DFT-r2SCAN run on CoAg [P21/m] finished: conventional cell volume = 57.80 Å³, number of atoms in the cell = 4
MACE-MPA-0 (machine-learned potential) run on Hf2ZrTiN4 [P2/m] finished: cell volume V = 91.04 Å³, number of formula units Z = 1
DFT-PBEsol run on SrTiB4 [P6/mmm] finished: unit cell volume (Z = 1) = 64.15 Å³
HSE06+D3 run on Be2SbI [I-42d] finished: unit cell volume (Z = 4) = 358.1 Å³
DFT-PBE run on CeHfO4 [P4/mmm] finished: unit cell volume (Z = 1) = 72.97 Å³
DFT-PBEsol run on ScZnAlO4 [R3m] finished: unit cell volume (hexagonal axes) = 226.6 Å³, number of atoms in the cell = 21
optPBE-vdW run on CaCuCl4 [I4/mcm] finished: conventional cell volume (Z = 4) = 561.2 Å³, volume per atom = 23.38 Å³
DFT-r2SCAN run on Rb2CoS3 [C2/m] finished: unit-cell volume (24 atoms) = 708.5 Å³
DFT-r2SCAN run on ZrTi2Fe3 [P4/mmm] finished: volume of the conventional unit cell = 82.17 Å³, number of formula units Z = 1
DFT-r2SCAN run on VMo3 [Immm] finished: unit cell volume (Z = 2) = 120.0 Å³
DFT-HSE06 run on Cd2Ag3 [Immm] finished: unit cell volume (Z = 2) = 188.6 Å³, volume per atom = 18.86 Å³
optPBE-vdW run on HgPb3Se3Te [R3m] finished: conventional cell volume (hexagonal axes, Z = 3) = 798.9 Å³
DFT-r2SCAN run on MoPd5 [Cmmm] finished: unit-cell volume = 179.2 Å³, number of formula units Z = 2
DFT-r2SCAN run on InAu7Ge2 [I4/mmm] finished: unit-cell volume (Z = 2) = 380.0 Å³, volume per atom = 19.00 Å³
DFT-r2SCAN run on CoBO3 [P-31c] finished: volume of the conventional unit cell (Z = 4) = 157.0 Å³
DFT-PBEsol run on TiWTe8 [P422] finished: unit cell volume (10 atoms) = 279.4 Å³
DFT-HSE06 run on α-GeSe finished: cell volume = 193.0 Å³, number of atoms in the cell = 8
DFT-r2SCAN run on HfVPd14 [P4/mmm] finished: cell volume = 241.1 Å³, number of atoms in the cell = 16
DFT-PBE run on rock-salt ZnO [Fm-3m] finished: unit cell volume = 81.13 Å³, number of atoms in the cell = 8
DFT-PBEsol run on ordered Hf0.25Ti0.75O2 [P2] finished: unit cell volume = 127.5 Å³, number of atoms in the cell = 12
r²SCAN+U+rVV10 run on Mg3FeO4 [C2/m] finished: volume of the unit cell (32 atoms) = 303.0 Å³, volume per atom = 9.470 Å³
SevenNet-0 (machine-learned potential) run on 2H-LiNbS2 finished: unit cell volume = 128.2 Å³, number of formula units Z = 2
DFT-PBEsol run on Nb3Ru [Fm-3m] finished: unit-cell volume = 259.4 Å³, number of formula units Z = 4, volume per atom = 16.22 Å³
DFT-HSE06 run on Na2HgGeTeSSe2 [P1] finished: unit cell volume = 221.8 Å³, number of formula units Z = 1, volume per atom = 27.73 Å³
DFT (LDA) run on AlBSb2 [Pmn21] finished: volume of the unit cell = 179.4 Å³, number of atoms in the cell = 8
DFT-PBEsol run on Sn3SeTe2 [I4/mmm] finished: conventional cell volume = 354.6 Å³, number of atoms in the cell = 12
PBE+D3 run on Ru2TiSi [Fm-3m] finished: cell volume = 209.1 Å³, number of formula units Z = 4
DFT-r2SCAN run on Li3Cu2Al [P-3m1] finished: unit cell volume (6 atoms) = 82.08 Å³
DFT-r2SCAN run on Cu2CdSnTe4 [P1] finished: unit cell volume = 485.7 Å³, number of formula units Z = 2
DFT-r2SCAN run on Ba4Mg3Cu [P4/mmm] finished: cell volume (Z = 1) = 310.0 Å³
r²SCAN+U+rVV10 run on Pb2MnInBr8 [P2/m] finished: unit cell volume = 387.6 Å³, number of atoms in the cell = 12
DFT-PBE run on MgSn2CdS4 [Cmmm] finished: unit cell volume = 356.0 Å³, number of formula units Z = 2, volume per atom = 22.25 Å³